| formula | symmetry | case | theory | remark | result |
|---|---|---|---|---|---|
| Ag2 Br1 N1 O3 | Pnma, #62 | - | HSE06 | - | electronic dielectric constant 3.62; n 1.90; linear birefringence 0.119; sub-gap reflectivity R 0.097; electronic polarizability 12.4 Å³ per formula unit |
| Ag2CdSnSe3S | P1 | - | the study of doping limits (r²SCAN+rVV10, against HSE06's band edges) | - | p-type Fermi-level pinning energy above the valence-band maximum 0.40 eV; n-type Fermi-level pinning position below the conduction band edge 0.101 eV |
| P-3m1 Ta2C(01-11) on I4/mcm Mo5Si3(101) | - | - | r²SCAN+rVV10 | - | work of separation per unit area 4.62 J m⁻²; smallest cross-interface atomic separation 2.13 Å; contact potential 0.00 eV |
| tetragonal SiS2 | I-42d, #122 | V_S center, growth conditions giving the lowest defect formation energy | r²SCAN with HSE06 band edges | - | formation energy at the VBM for charge state +2 -0.92 eV; formation energy at the VBM for charge state +1 1.03 eV; formation energy at the VBM for charge state 0 1.41 eV; formation energy at the VBM for charge state -1 4.78 eV; formation energy at the VBM for charge state -2 8.53 eV |
| hexagonal GaS(0001) surface | - | S termination above Ga | r²SCAN+rVV10 | - | surface energy 0.1 J m⁻² |
| Be2 Cd1 Se3 | Fdd2, #43 | conduction electrons | HSE06 + spin-orbit coupling | - | S (900 K, doping 1e+18 cm⁻³) -538 μV/K; S (900 K, doping 1e+19 cm⁻³) -346 μV/K; S (900 K, doping 1e+20 cm⁻³) -182 μV/K; S (900 K, doping 1e+21 cm⁻³) -75 μV/K |
| Nb2 Te3 | P21/m, #11 | - | r²SCAN | - | mean Bader effective charge Q_B of Nb 1.07 e; mean Bader effective charge Q_B of Te -0.71 e |
| melt-quenched amorphous Ta2O5–Al2O3–TiO2 (60.2 mol% Ta2O5, 25 mol% Al2O3, 14.8 mol% TiO2) | - | - | r²SCAN+rVV10 | a learned potential made the glass | ion-clamped dielectric constant 4.01; ε(0) 15.2 |
| NiBe | Pm-3m | - | r²SCAN | - | pressure coefficient of the highest-frequency mode 3.9 cm-1/GPa; mode Grüneisen parameter γ of the highest optical phonon 1.54; minimum mode Grüneisen parameter for frequencies at or above 50 cm-1 1.54; modulus of volume elasticity 197 GPa |
| Eu3 Hg1 O1 | Pm-3m, #221 | - | r²SCAN+rVV10 | - | density of states at the Fermi level 1.26 per eV per atom |
| In1 Se3 Si1 | P-31m, #162 | 600 K | r²SCAN+rVV10 | - | frequency below which phonons contribute 50% of κ_L in 100 nm grains 39 cm^-1; frequency below which phonons contribute 90% of κ_L in 100 nm grains 86 cm^-1 |
| Cr1 Ga16 Se16 Sr7 Te16 | P2, #3 | - | r²SCAN | - | D_calc 4.95 g/cc; formation energy with respect to competing phases 41 meV/atom; cohesive energy per atom 3.44 eV/atom |
| Mg3TeO6 | R3 | - | r²SCAN | signs depend on the cell's orientation | electro-optic coefficient r33 0.77 pm/V; electro-optic coefficient r13 -0.58 pm/V; electro-optic coefficient r11 0.50 pm/V; electro-optic coefficient r22 -0.31 pm/V; electro-optic coefficient r41 -0.14 pm/V; electro-optic coefficient r51 0.11 pm/V |
| Na7 Pa1 S6 | R3, #146 | - | r²SCAN | - | E_hull 51 meV/atom; cohesive energy per atom 3.73 eV/atom; D_calc 2.86 g/cc; ΔE_f with SOC -1.472 eV/atom |
| Ag2BeSiSe4 | I-4 | holes | HSE06 + spin-orbit coupling | - | maximum power factor divided by relaxation time at room temperature 27 ×10¹⁰ W/(m K² s); maximum power factor divided by relaxation time at 600 K 50 ×10¹⁰ W/(m K² s); maximum power factor divided by relaxation time at 900 K 60 ×10¹⁰ W/(m K² s) |
| Hf1 O2 | Pca21, #29 | Ta_Hf-Al_Hf pair | r²SCAN | some electrons of Al_Hf–Ta_Hf(-6) may be the host's own; Al_Hf–Ta_Hf(-6) may not be converged; some electrons of Ta_Hf(-5) may be the host's own; Ta_Hf(-5) may not be converged | complex binding energy ((Al_Hf-Ta_Hf)[6−] formed from Al_Hf[1−] + Ta_Hf[5−], positive = bound) -0.26 eV |
| AmTeO5 | P-1 | - | r²SCAN | - | average electron effective mass 31.00 m0 |
| As2Se3 | Pnma | Se on As's site, site 4c at 0.37 0.25 0.96 | r²SCAN+rVV10 with HSE06 band edges | The perfect crystal gains by a distortion that a defect or a carrier set off in another calculation, so it is probably unstable at 0 K, and these numbers are for the undistorted form | ZPL energy for electron capture by the 0 charge state 0.74 eV; Franck-Condon shift d_FC for capture of an electron by a center of charge 0 0.50 eV; mean energy of the phonons coupled to electron capture by a center of charge 0 18 meV; lower bound on the electron–phonon coupling strength (Huang–Rhys S) for electron capture at defect charge 0 28.2; classical nonradiative multiphonon (NMP) barrier for electron capture in charge state 0 0.03 eV |
| Bi2 O6 Sr1 Ti1 | R3, #146 | - | r²SCAN | - | n(O 2p) per atom summed over filled states 5.0; occupied O 2p band centre relative to the VBM -2.46 eV |
| Ag2 Ga1 S3 | Imm2, #44 | - | r²SCAN | - | plasma energy 1.93 eV; square root of the mean-square Fermi velocity 2.58 ×10⁵ m/s; ρ_0 × λ 36.2 ×10⁻¹⁶ Ω m²; minimum unscreened plasma frequency 1.53 eV; maximum plasma energy ħω_p 2.40 eV; figure of merit ρλ along the optimal transport axis 22.6 ×10⁻¹⁶ Ω m² |
| Cu1 S3 Sc1 Sr1 | P21/m, #11 | - | r²SCAN shifted to the HSE06 gap | - | calculated absorption threshold measured from the band-gap energy 0.87 eV; direct absorption edge (α = 10 μm⁻¹) 3.12 eV; optical absorption coefficient for vertical transitions at a wavelength of 589 nm 0.61 per μm; ideal solar conversion efficiency of a 0.5 micron thick PV cell without phonon-assisted absorption 11.5 % |
| 2H-MoS2 | P63/mmc, #194 | Mo_S center | HSE06 | The perfect crystal gains by a distortion that a defect or a carrier set off in another calculation, so it is probably unstable at 0 K, and these numbers are for the undistorted form | emission FWHM at room temperature for electron capture in charge state +1 0.18 eV |
| chalcopyrite-type CuPN2 | - | H_i center, host decomposition products as atomic reservoirs | r²SCAN with HSE06 band edges | further charges may be stable | formation energy at the VBM for charge state +1 0.73 eV; formation energy at the VBM for charge state 0 2.94 eV; formation energy at the VBM for charge state -1 5.10 eV |
| LiIn2VCl5 | Cmc21 | - | r²SCAN+U+rVV10 shifted to the HSE06 gap | - | refractive index n (λ → ∞) 2.07; electronic dielectric constant 4.28; real part of the complex refractive index at 589 nm 2.21; static electronic birefringence 0.103; Δn(589 nm) 0.252; direct absorption edge (α = 1 μm⁻¹) 2.23 eV |
| C6H4Cl2N2NiS | Pmma, #51 | - | r²SCAN+rVV10 | - | calculated minimum direct band gap 2.01 eV |
| Ti(0001)/4H-SiC(0001) contact with Y substituted for Ti at the interface | - | 3.05×10¹⁴/cm² | HSE06 | the contact is strongly strained; an idealized interface; the same calculation in r2SCAN failed its lab check on Si and Ge | energy on the substitutional site in the first atomic layer of Ti relative to the main interface site 0.02 eV; energy at the substitutional site in the second Ti atomic layer relative to the main interface site 0.00 eV; energy with respect to the main interfacial site when replacing Ti in the titanium interior -0.14 eV |
| MgCu2-type GdAl2 | - | - | HSE06+D3 | - | formation enthalpy -0.6 eV/atom |
| Ba1 Gd2 Se4 | Pnma, #62 | 600 K | r²SCAN+rVV10 | - | κ-weighted median phonon group velocity for transport along the least conductive direction 1.2 km/s; median lifetime of phonons carrying heat along the worst-conducting direction 8.3 ps |
| La1 Rh1 Zn1 | P-62m, #189 | - | r²SCAN | - | wavelength of the reflectance dip 630 nm; reflectance at the dip 53 % |
| C13H12MnN8 | P-1, #2 | - | r²SCAN+rVV10 | - | single-crystal elastic constant C24 -2.5 GPa; single-crystal elastic constant C25 1.3 GPa; single-crystal elastic constant C26 -6.6 GPa; single-crystal elastic constant C34 -0.9 GPa; single-crystal elastic constant C35 3.7 GPa; single-crystal elastic constant C36 -1.5 GPa |
| Au3 Mg1 Zn4 | Immm, #71 | - | r²SCAN | - | absorption cross section per unit volume of a small sphere in water from 400 to 700 nm 12 μm²/μm³; absorption cross section per unit volume of a small sphere in water from 700 to 1350 nm 1.9 μm²/μm³ |
| Ba1 Pd1 Rh1 Sn2 | P4/nmm, #129 | - | r²SCAN | - | plasma energy 3.96 eV; square root of the mean-square Fermi velocity 5.81 ×10⁵ m/s; ρ_0 × λ 19.3 ×10⁻¹⁶ Ω m²; minimum unscreened plasma frequency 2.90 eV; maximum plasma energy ħω_p 4.39 eV; figure of merit ρλ along the optimal transport axis 15.3 ×10⁻¹⁶ Ω m² |